DFT results

thallium chlorate in R3m; r2SCAN meta-GGA; DOS effective mass md* of the conduction band: 1.8 m₀; effective conduction band density of states (300 K): 6e+19 cm^-3; gap to the next-higher conduction band: 1.38 eV; mh: 4.1 m₀; density-of-states mass md* for holes: 8.3 m₀; VB effective density of states at 300 K: 6e+20 cm^-3
Rb3LaAc2S6 in C2/m; r2SCAN+rVV10; DOS effective mass md* of the conduction band: 1.5 m₀; effective conduction band density of states (300 K): 4.5e+19 cm^-3; gap to the next-higher conduction band: 0.27 eV; mh: 3.0 m₀; density-of-states mass md* for holes: 4.9 m₀; VB effective density of states at 300 K: 2.8e+20 cm^-3
Na4Y3ScO8 in R-3m; r2SCAN meta-GGA; DOS effective mass md* of the conduction band: 1.1 m₀; effective conduction band density of states (300 K): 2.8e+19 cm^-3; gap to the next-higher conduction band: 0.18 eV; mh: 3.1 m₀; density-of-states mass md* for holes: 9.2 m₀; VB effective density of states at 300 K: 7e+20 cm^-3
AcHTe in P-6m2; r2SCAN+rVV10; DOS effective mass md* of the conduction band: 0.29 m₀; effective conduction band density of states (300 K): 4e+18 cm^-3; gap to the next-higher conduction band: 1.96 eV; mh: 1.2 m₀; density-of-states mass md* for holes: 4.5 m₀; VB effective density of states at 300 K: 2.4e+20 cm^-3
cesium europium bromide in Pnma; r2SCAN+rVV10; DOS effective mass md* of the conduction band: 0.23 m₀; effective conduction band density of states (300 K): 2.7e+18 cm^-3; energy of the next same-spin conduction band above the lowest conduction band: 0.06 eV; energy offset to the CBM of the other spin channel: 0.17 eV; mh: 25 m₀; density-of-states mass md* for holes: 17 m₀
Ca2ZnSbAs in P21/m; r2SCAN+rVV10; DOS effective mass md* of the conduction band: 2.1 m₀; effective conduction band density of states (300 K): 7.6e+19 cm^-3; gap to the next-higher conduction band: 0.00 eV; mh: 0.22 m₀; density-of-states mass md* for holes: 0.34 m₀; VB effective density of states at 300 K: 5e+18 cm^-3
KCuIrBr6 in C2; r2SCAN+rVV10; DOS effective mass md* of the conduction band: 5.1 m₀; effective conduction band density of states (300 K): 2.9e+20 cm^-3; energy of the next same-spin conduction band above the lowest conduction band: 1.78 eV; energy offset to the CBM of the other spin channel: 1.82 eV; mh: 4.0 m₀; density-of-states mass md* for holes: 2.9 m₀
RbTl2InCl4 in P2/m; r2SCAN+rVV10; DOS effective mass md* of the conduction band: 0.69 m₀; effective conduction band density of states (300 K): 1.4e+19 cm^-3; gap to the next-higher conduction band: 0.32 eV; mh: 0.45 m₀; density-of-states mass md* for holes: 0.53 m₀; VB effective density of states at 300 K: 9.6e+18 cm^-3
Cs2AuBr7 in I4/mmm; r2SCAN+rVV10; DOS effective mass md* of the conduction band: 1.4 m₀; effective conduction band density of states (300 K): 4.4e+19 cm^-3; gap to the next-higher conduction band: 0.71 eV; mh: 0.77 m₀; density-of-states mass md* for holes: 8.0 m₀; VB effective density of states at 300 K: 5.6e+20 cm^-3
Sr2ScPuO6 in P21/c; r2SCAN meta-GGA; DOS effective mass md* of the conduction band: 27 m₀; effective conduction band density of states (300 K): 3.4e+21 cm^-3; energy of the next same-spin conduction band above the lowest conduction band: 0.00 eV; energy offset to the CBM of the other spin channel: 0.40 eV; mh: 8.7 m₀; density-of-states mass md* for holes: 8.3 m₀
Ag8SnSe6 in Pmn21; r2SCAN meta-GGA; DOS effective mass md* of the conduction band: 0.089 m₀; effective conduction band density of states (300 K): 6.6e+17 cm^-3; gap to the next-higher conduction band: 0.85 eV; mh: 2.0 m₀; density-of-states mass md* for holes: 3.5 m₀; VB effective density of states at 300 K: 1.7e+20 cm^-3
TlCa2PuCl8 in P2/m; r2SCAN+rVV10; DOS effective mass md* of the conduction band: 11 m₀; effective conduction band density of states (300 K): 9.3e+20 cm^-3; energy of the next same-spin conduction band above the lowest conduction band: 0.00 eV; energy offset to the CBM of the other spin channel: 1.62 eV; density-of-states mass md* for holes: 15 m₀; VB effective density of states at 300 K: 1.5e+21 cm^-3
Cs2Mn3Cl8 in C2/m; r2SCAN+U+rVV10; DOS effective mass md* of the conduction band: 0.54 m₀; effective conduction band density of states (300 K): 9.9e+18 cm^-3; energy of the next same-spin conduction band above the lowest conduction band: 0.24 eV; mh: 17 m₀; density-of-states mass md* for holes: 8.8 m₀; VB effective density of states at 300 K: 6.5e+20 cm^-3
thulium oxyiodide in P4/nmm; r2SCAN+rVV10; DOS effective mass md* of the conduction band: 4.3 m₀; effective conduction band density of states (300 K): 2.3e+20 cm^-3; gap to the next-higher conduction band: 0.00 eV; mh: 0.65 m₀; density-of-states mass md* for holes: 3.5 m₀; VB effective density of states at 300 K: 1.7e+20 cm^-3
KCmO2 in R-3m; r2SCAN meta-GGA; DOS effective mass md* of the conduction band: 0.41 m₀; effective conduction band density of states (300 K): 6.6e+18 cm^-3; energy of the next same-spin conduction band above the lowest conduction band: 0.15 eV; mh: 9.0 m₀; density-of-states mass md* for holes: 11 m₀; VB effective density of states at 300 K: 9.7e+20 cm^-3
SrCrTi(PO4)3 in R3c; r2SCAN+U; DOS effective mass md* of the conduction band: 9.0 m₀; effective conduction band density of states (300 K): 6.7e+20 cm^-3; energy of the next same-spin conduction band above the lowest conduction band: 0.00 eV; density-of-states mass md* for holes: 27 m₀; VB effective density of states at 300 K: 3.5e+21 cm^-3; splitting between the top valence band and the next same-spin band: 0.00 eV
IrSF in R3m; r2SCAN+rVV10; DOS effective mass md* of the conduction band: 7.4 m₀; effective conduction band density of states (300 K): 5.1e+20 cm^-3; gap to the next-higher conduction band: 1.02 eV; mh: 1.0 m₀; density-of-states mass md* for holes: 2.0 m₀; VB effective density of states at 300 K: 7.1e+19 cm^-3
Na3Cr3SnS8 in R-3m; r2SCAN meta-GGA; DOS effective mass md* of the conduction band: 0.60 m₀; effective conduction band density of states (300 K): 1.2e+19 cm^-3; energy of the next same-spin conduction band above the lowest conduction band: 0.50 eV; mh: 3.1 m₀; density-of-states mass md* for holes: 4.3 m₀; VB effective density of states at 300 K: 2.3e+20 cm^-3
Cs3VS4 in Pnma; r2SCAN+rVV10; DOS effective mass md* of the conduction band: 2.7 m₀; effective conduction band density of states (300 K): 1.1e+20 cm^-3; gap to the next-higher conduction band: 0.02 eV; mh: 13 m₀; density-of-states mass md* for holes: 14 m₀; VB effective density of states at 300 K: 1.3e+21 cm^-3
C13H9N3O6S2 in P-1; r2SCAN+rVV10; DOS effective mass md* of the conduction band: 6.2 m₀; effective conduction band density of states (300 K): 3.8e+20 cm^-3; gap to the next-higher conduction band: 0.00 eV; mh: 37 m₀; density-of-states mass md* for holes: 16 m₀; VB effective density of states at 300 K: 1.7e+21 cm^-3
K2LiLuCl6 in Fm-3m; r2SCAN+rVV10; DOS effective mass md* of the conduction band: 3.5 m₀; effective conduction band density of states (300 K): 1.7e+20 cm^-3; gap to the next-higher conduction band: 0.00 eV; mh: 1.9 m₀; density-of-states mass md* for holes: 7.8 m₀; VB effective density of states at 300 K: 5.4e+20 cm^-3
C6H5Cl2NO in P21/c; r2SCAN+rVV10; DOS effective mass md* of the conduction band: 3.6 m₀; effective conduction band density of states (300 K): 1.7e+20 cm^-3; gap to the next-higher conduction band: 0.00 eV; density-of-states mass md* for holes: 24 m₀; VB effective density of states at 300 K: 3e+21 cm^-3; energy separation between the two highest valence bands: 0.00 eV
NaLi2Sb3S6 in C2/m; r2SCAN meta-GGA; DOS effective mass md* of the conduction band: 0.47 m₀; effective conduction band density of states (300 K): 8.1e+18 cm^-3; gap to the next-higher conduction band: 0.57 eV; mh: 1.6 m₀; density-of-states mass md* for holes: 5.1 m₀; VB effective density of states at 300 K: 2.9e+20 cm^-3
Cs2PbCeSe4 in P2/m; r2SCAN+rVV10; DOS effective mass md* of the conduction band: 21 m₀; effective conduction band density of states (300 K): 2.4e+21 cm^-3; gap to the next-higher conduction band: 0.01 eV; mh: 0.91 m₀; density-of-states mass md* for holes: 1.3 m₀; VB effective density of states at 300 K: 3.7e+19 cm^-3
rhodium trifluoride in C2/c; r2SCAN meta-GGA; DOS effective mass md* of the conduction band: 2.5 m₀; effective conduction band density of states (300 K): 9.9e+19 cm^-3; gap to the next-higher conduction band: 0.48 eV; mh: 3.0 m₀; density-of-states mass md* for holes: 3.6 m₀; VB effective density of states at 300 K: 1.7e+20 cm^-3
Ce(SH)2Cl in P21/m; r2SCAN meta-GGA; DOS effective mass md* of the conduction band: 43 m₀; effective conduction band density of states (300 K): 7e+21 cm^-3; energy of the next same-spin conduction band above the lowest conduction band: 0.00 eV; density-of-states mass md* for holes: 39 m₀; VB effective density of states at 300 K: 6.2e+21 cm^-3; splitting between the top valence band and the next same-spin band: 0.00 eV
ErPS in Pnma; r2SCAN meta-GGA; DOS effective mass md* of the conduction band: 0.92 m₀; effective conduction band density of states (300 K): 2.2e+19 cm^-3; gap to the next-higher conduction band: 0.00 eV; mh: 0.43 m₀; density-of-states mass md* for holes: 1.2 m₀; VB effective density of states at 300 K: 3.1e+19 cm^-3
C22H25NO5S in P1; r2SCAN+rVV10; DOS effective mass md* of the conduction band: 12 m₀; effective conduction band density of states (300 K): 1e+21 cm^-3; gap to the next-higher conduction band: 0.43 eV; mh: 14 m₀; density-of-states mass md* for holes: 9.2 m₀; VB effective density of states at 300 K: 7e+20 cm^-3
Rb2LaPrO4 in P2/m; r2SCAN meta-GGA; DOS effective mass md* of the conduction band: 0.94 m₀; effective conduction band density of states (300 K): 2.3e+19 cm^-3; gap to the next-higher conduction band: 0.05 eV; mh: 1.7 m₀; density-of-states mass md* for holes: 1.8 m₀; VB effective density of states at 300 K: 6.2e+19 cm^-3
MgCuP in P4/nmm; r2SCAN meta-GGA; DOS effective mass md* of the conduction band: 1.3 m₀; effective conduction band density of states (300 K): 3.8e+19 cm^-3; gap to the next-higher conduction band: 0.00 eV; mh: 0.28 m₀; density-of-states mass md* for holes: 1.0 m₀; VB effective density of states at 300 K: 2.5e+19 cm^-3
Cu2CoB2O6 in P21/c; r2SCAN+U; DOS effective mass md* of the conduction band: 11 m₀; effective conduction band density of states (300 K): 9.1e+20 cm^-3; energy of the next same-spin conduction band above the lowest conduction band: 0.00 eV; mh: 4.5 m₀; density-of-states mass md* for holes: 5.1 m₀; VB effective density of states at 300 K: 2.9e+20 cm^-3
NaV3O6(SO4)2 in R32; r2SCAN meta-GGA; DOS effective mass md* of the conduction band: 6.2 m₀; effective conduction band density of states (300 K): 3.9e+20 cm^-3; gap to the next-higher conduction band: 0.07 eV; mh: 4.2 m₀; density-of-states mass md* for holes: 13 m₀; VB effective density of states at 300 K: 1.2e+21 cm^-3